Crystal & Symmetry & System & Theory & Remark & Result \\
\hline
MnAl$_3$ & P4$_2$/mnm & - & r2SCAN meta-GGA & - & n(Mn 3d) per atom summed over filled states 6.1; occupied Mn 3d band centre relative to E$_F$ -2.07 eV; n(Al 3p) per atom summed over filled states 2.1; occupied Al 3p band centre relative to E$_F$ -3.65 eV \\
MnPS$_3$ & C2/m & - & r2SCAN+rVV10 & - & hole eff. mass (26° from ab-plane normal) 1.4 m_e; m$_h$* (∥ b) 1.9 m_e; hole effective mass at 26° from the a axis 8.5 m_e \\
Pt$_2$AgIn & Cmmm & - & r2SCAN meta-GGA & - & EFG V$_{zz}$ (Ag) -3.57 ×10²¹ V/m²; (V$_{xx}$ − V$_{yy}$)/V$_{zz}$ at the Ag site 0.70; EFG V$_{zz}$ (In) -6.39 ×10²¹ V/m²; (V$_{xx}$ − V$_{yy}$)/V$_{zz}$ at the In site 0.41; modulus of the indium nuclear quadrupole coupling e²Qq/h 119 MHz; highest pure quadrupole resonance frequency of indium 19.6 MHz \\
MgCu2Au2 & C2/m & - & r2SCAN meta-GGA & - & elastic tensor component C$_{11}$ 186 GPa; elastic tensor component C$_{12}$ 102 GPa; elastic tensor component C$_{13}$ 97.3 GPa; elastic tensor component C$_{22}$ 153 GPa; elastic tensor component C$_{23}$ 118 GPa; elastic tensor component C$_{33}$ 163 GPa \\
Al$_2$NP & R3m & - & rev-vdW-DF2 & - & volume per atom 15 Å³ per atom \\
Rh$_5$Cu$_5$B$_2$ & F$\bar{4}$3m & - & r2SCAN meta-GGA & - & n(Rh 4d) per atom summed over filled states 8.3; occupied Rh 4d band centre relative to E$_F$ -2.88 eV; n(Cu 3d) per atom summed over filled states 9.8; occupied Cu 3d band centre relative to E$_F$ -2.67 eV; n(B 2p) per atom summed over filled states 2.4; occupied B 2p band centre relative to E$_F$ -4.83 eV \\
In2Ru2O7 & Fd-3m & - & r2SCAN meta-GGA & - & distance to the convex hull 49 meV atom⁻¹; cohesive energy 4.83 eV atom⁻¹; mass density 7.25 g/cm³ \\
Zr$_3$Ti$_2$Au$_3$ & P6$_3$/mcm & - & r2SCAN meta-GGA & - & bulk modulus K 139 GPa \\
ZnPtNi$_2$N & P4/mmm & - & DFT-LDA & - & calculated E$_{gap}$ 0.0 eV \\
LaTiNi2Ge2 & P-3m1 & - & r2SCAN meta-GGA & - & volume per atom 17 Å³ per atom \\
Ba2Si3O8 & P21 & +1.5% biaxial strain in the (001) plane, other dimensions held & TASK & - & calculated E$_{gap}$ 7.2 eV \\
Ca$_2$(O$_2$)F$_2$ & P$\bar{1}$ & (001) surface & r2SCAN+rVV10 & - & valence band maximum below the vacuum level 5.5 eV \\
Mg$_{14}$ZnNiO$_{16}$ & P4/mmm & - & HSE06 hybrid DFT & - & maximum magnitude of the atomic-sphere moment μ(Ni) 1.69 μB \\
Ag$_2$Au$_3$ & P4/m & - & r2SCAN meta-GGA & - & density of states at the Fermi level with spin-orbit coupling 0.26 per eV per atom \\
Cu$_8$Ga & I4/mmm & - & r2SCAN meta-GGA & without LO-TO splitting & highest-frequency Γ mode without LO–TO splitting 222 cm^-1 \\
ordered In$_{0.4}$Al$_{0.6}$P & I$\bar{4}$m2 & - & DFT (PBEsol) & - & electron effective mass m* 0.37 m_e \\
Zr$_4$MnRh$_3$ & P4/mmm & - & r2SCAN meta-GGA & - & elastic tensor component C$_{11}$ 180 GPa; elastic tensor component C$_{12}$ 131 GPa; elastic tensor component C$_{13}$ 108 GPa; elastic tensor component C$_{33}$ 208 GPa; elastic tensor component C$_{44}$ 45.9 GPa; elastic tensor component C$_{66}$ 49.6 GPa \\
Ge$_2$As$_2$Te$_5$ & P$\bar{3}$m1 & holes & r2SCAN with spin–orbit coupling & The undoped crystal's own electrons and holes change the coefficient by 10 μV/K or more up to 10¹⁸ per cm³ at 300 K, up to 10¹⁹ at 600 K and up to 10²⁰ at 900 K, and the second set's often at heavier doping and lower temperature too. Those values hang on the gap, and on giving electrons and holes the same relaxation time. r2SCAN usually makes a gap too narrow. HSE06 gives these bands a gap of 0.37 eV & 900 K Seebeck coefficient when doped to 1e+18 carriers per cubic centimeter 0 uV/K; 900 K Seebeck coefficient when doped to 1e+19 carriers per cubic centimeter 27 uV/K; 900 K Seebeck coefficient when doped to 1e+20 carriers per cubic centimeter 179 uV/K; 900 K Seebeck coefficient when doped to 1e+21 carriers per cubic centimeter 104 uV/K \\
Sr$_2$IrPt$_3$Al$_4$ & P$\bar{4}$m2 & - & r2SCAN meta-GGA & - & Ir–Al nearest-neighbor distance 2.50 Å; Pt–Al nearest-neighbor distance 2.50 Å; Sr–Al nearest-neighbor distance 3.31 Å \\
NaFe3Cl12 & R3c & - & r2SCAN+U+rVV10 & - & EFG V$_{zz}$ (Na) -0.44 ×10²¹ V/m²; (V$_{xx}$ − V$_{yy}$)/V$_{zz}$ at the Na site 0.00; modulus of the sodium nuclear quadrupole coupling e²Qq/h 1.11 MHz; highest pure quadrupole resonance frequency of sodium 0.555 MHz; EFG V$_{zz}$ (Fe) 2.21 ×10²¹ V/m²; (V$_{xx}$ − V$_{yy}$)/V$_{zz}$ at the Fe site 0.83 \\
Mg$_4$Pd$_3$Cu & Cmcm & - & DFT-LDA & doubtful: it includes the strain energy of another functional's geometry & E$_{form}$ -0.6 eV atom⁻¹ \\
BaSrCdMoO$_6$ & F$\bar{4}$3m & - & PET-MAD-S 1.6 (machine-learned potential) & - & frequency of the lowest Γ-point optical mode (negative values denote imaginary frequencies) -150.5 cm^-1 \\
Mg$_2$Ni & I4/mmm & - & r2SCAN meta-GGA & - & electronic density of states at the Fermi level N(E$_F$) 0.40 per eV per atom \\
Pb5Se4Te & P63/mmc & - & GFN1-xTB (tight binding) & without LO-TO splitting & highest-frequency Γ mode without LO–TO splitting 188 cm^-1 \\